First-principles data

Within r2SCAN+rVV10, CuInSnSe4 [I-4] is found to have a calculated density of 5.58 g/cm3, an energy above the convex hull of competing phases of 12 meV atom⁻¹ and a cohesive energy Ec of 3.49 eV/atom. Measurements on CuInSnSe4 (tetragonal) find a density of 5.58 g/cm³ (calculated from X-ray cell).
Within DFT (r2SCAN), LaAuGe [P-6m2] is found to have a calculated density of 9.36 g/cm3, an energy above the convex hull of competing phases of 30 meV atom⁻¹, a cohesive energy Ec of 4.69 eV/atom and a density of states at the Fermi level of 0.61 per eV per atom.
Within r2SCAN+rVV10, K2CuScBr6 [P21/c] (spin-paired calculation) is found to have a calculated density of 3.97 g/cm3 and a cohesive energy Ec of 3.54 eV/atom.
Within DFT (PBEsol), MgCNi3 [Pm-3m] (-3% biaxial strain in the (001) plane) is found to have a calculated density of 6.842 g/cm3, an average nearest-neighbor distance of 2.000 Å, a minimum first-shell distance around C of 1.829 Å, a d_max from C to its first coordination shell of 1.925 Å and a lattice strain perpendicular to the (001) planes of 2.083 %.
Within DFT (r2SCAN), Pt2O3F2 [C2/c] is found to have a calculated density of 10.23 g/cm3, an energy above the convex hull of competing phases of 91 meV atom⁻¹, a cohesive energy Ec of 3.92 eV/atom and a density of states at the Fermi level of 0.13 per eV per atom.
PaPt2 [I4/mmm] was studied in DFT (r2SCAN), where its calculated density equals 17.43 g/cm3, its energy above the convex hull of competing phases equals 126 meV atom⁻¹, its cohesive energy Ec equals 6.94 eV/atom and its density of states at the Fermi level equals 0.67 per eV per atom.
Within DFT (PBEsol), LiMg2Cd2P3 [P21/m] is found to have a calculated density of 3.63 g/cm3.
BaSi4 [I4/mmm] was studied in DFT (PBEsol), where its calculated density equals 3.975 g/cm3, its average nearest-neighbor distance equals 2.654 Å, its cell length a equals 4.462 Å, its c equals 10.48 Å and its average first-shell bond length around the Si site equals 2.537 Å.
ordered Sn0.25Si0.75C [Cm] was studied in DFT (r2SCAN), where its calculated density equals 4.349 g/cm3, its average nearest-neighbor distance equals 1.849 Å, its cell length a equals 10.19 Å, its lattice parameter b equals 2.951 Å, its c equals 6.421 Å and its β (conventional cell) equals 96.73 deg.
βII-Li2MnSiO4 was studied in r2SCAN+U, where its calculated density equals 3.19 g/cm3 and its energy above the convex hull of competing phases equals -34 meV atom⁻¹.
Mg5B [P6/mmm] was studied in DFT (PBE), where its calculated density equals 1.71 g/cm3, its energy above the convex hull of competing phases equals 373 meV atom⁻¹, its cohesive energy Ec equals 1.95 eV/atom and its density of states at the Fermi level equals 0.46 per eV per atom.
UAl2C2 [P-3m1] was studied in DFT (r2SCAN), where its calculated density equals 8.18 g/cm3, its energy above the convex hull of competing phases equals 43 meV atom⁻¹, its cohesive energy Ec equals 5.86 eV/atom and its density of states at the Fermi level equals 0.21 per eV per atom.
RbCuCrS3 [Cmcm] was studied in DFT (r2SCAN), where its calculated density equals 3.91 g/cm3, its energy above the convex hull of competing phases equals 51 meV atom⁻¹, its cohesive energy Ec equals 3.73 eV/atom and its density of states at the Fermi level equals 0.55 per eV per atom.
IrBr2F2 [Cmmm] was studied in optB86b-vdW, where its calculated density equals 7.20 g/cm3, its energy above the convex hull of competing phases equals -57 meV atom⁻¹ and its density of states at the Fermi level equals 0.54 per eV per atom.
PtAlSi [Pnma] was studied in DFT (r2SCAN), where its calculated density equals 9.17 g/cm3, its energy above the convex hull of competing phases equals 213 meV atom⁻¹, its cohesive energy Ec equals 5.23 eV/atom and its density of states at the Fermi level equals 0.38 per eV per atom.
Zr4NiAg [I422] was studied in DFT (r2SCAN), where its calculated density equals 7.44 g/cm3, its energy above the convex hull of competing phases equals 103 meV atom⁻¹, its cohesive energy Ec equals 5.15 eV/atom and its density of states at the Fermi level equals 0.99 per eV per atom.
Within rev-vdW-DF2, Mg2Ga2Se4S [P-3m1] is found to have a calculated density of 4.31 g/cm3 and an energy above the convex hull of competing phases of 24 meV atom⁻¹.
BaAuPb3 [Cmmm] was studied in DFT (r2SCAN), where its calculated density equals 9.72 g/cm3, its energy above the convex hull of competing phases equals 55 meV atom⁻¹, its cohesive energy Ec equals 3.20 eV/atom and its density of states at the Fermi level equals 0.42 per eV per atom.
Na2Hg2O3 [Imm2] was studied in DFT (r2SCAN), where its calculated density equals 7.09 g/cm3, its energy above the convex hull of competing phases equals 56 meV atom⁻¹ and its cohesive energy Ec equals 2.58 eV/atom.
Within DFT (r2SCAN), Li7N2Cl [R-3m] is found to have a calculated density of 1.58 g/cm3, an energy above the convex hull of competing phases of 1 meV atom⁻¹ and a cohesive energy Ec of 2.97 eV/atom.
ScPtIn [Pnma] was studied in DFT (PBE), where its calculated density equals 9.76 g/cm3, its energy above the convex hull of competing phases equals 37 meV atom⁻¹, its cohesive energy Ec equals 4.86 eV/atom and its density of states at the Fermi level equals 0.55 per eV per atom.
Within DFT (r2SCAN), BaIr2P2 [I4/mmm] is found to have a calculated density of 9.70 g/cm3, a cohesive energy Ec of 5.59 eV/atom and a density of states at the Fermi level of 0.49 per eV per atom.
LuAgSe2 [P212121] was studied in DFT (r2SCAN), where its calculated density equals 7.65 g/cm3, its energy above the convex hull of competing phases equals 6 meV atom⁻¹ and its cohesive energy Ec equals 4.42 eV/atom. In the lab, it shows a density of 7.64 g/cm³ (orthorhombic, AgErSe2 type, X-ray density).
ordered MnSe0.5S0.5 [P-6m2] was studied in DFT (r2SCAN), where its calculated density equals 4.99 g/cm3, its energy above the convex hull of competing phases equals 35 meV atom⁻¹ and its cohesive energy Ec equals 3.98 eV/atom.
BiCrO3 [I-42d] was studied in r2SCAN+U, where its calculated density equals 8.13 g/cm3, its energy above the convex hull of competing phases equals 184 meV atom⁻¹ and its density of states at the Fermi level equals 0.47 per eV per atom. Measurements on BiCrO3 (perovskite, C2/c) find a density of 8.715 g/cm³ (from unit-cell volume).
Within r2SCAN+rVV10, Y6Ni2Zn [Immm] (spin-paired calculation) is found to have a calculated density of 5.42 g/cm3, a cohesive energy Ec of 4.43 eV/atom and a density of states at the Fermi level of 0.858 per eV per atom.
SrSc5Ru4 [P4/nmm] was studied in DFT (r2SCAN), where its calculated density equals 5.27 g/cm3, its cohesive energy Ec equals 5.17 eV/atom and its density of states at the Fermi level equals 0.68 per eV per atom.
Ti2Cu4Sn3 [P3m1] was studied in DFT (r2SCAN), where its calculated density equals 7.31 g/cm3, its energy above the convex hull of competing phases equals 96 meV atom⁻¹, its cohesive energy Ec equals 3.93 eV/atom and its density of states at the Fermi level equals 0.53 per eV per atom.
VCo2B4 [Immm] was studied in DFT (r2SCAN), where its calculated density equals 6.55 g/cm3, its cohesive energy Ec equals 6.07 eV/atom and its density of states at the Fermi level equals 0.30 per eV per atom.
Within DFT (PBE), Sc2Te [P-3m1] is found to have a calculated density of 4.57 g/cm3, an energy above the convex hull of competing phases of 220 meV atom⁻¹, a cohesive energy Ec of 4.15 eV/atom and a density of states at the Fermi level of 1.13 per eV per atom.
YGaCl [P-3m1] was studied in r2SCAN+rVV10, where its calculated density equals 4.50 g/cm3, its energy above the convex hull of competing phases equals -6 meV atom⁻¹, its cohesive energy Ec equals 4.53 eV/atom and its density of states at the Fermi level equals 0.16 per eV per atom.
Li2MgSi [P63mc] was studied in DFT (r2SCAN), where its calculated density equals 1.60 g/cm3, its energy above the convex hull of competing phases equals -26 meV atom⁻¹, its cohesive energy Ec equals 2.66 eV/atom and its density of states at the Fermi level equals 0.07 per eV per atom.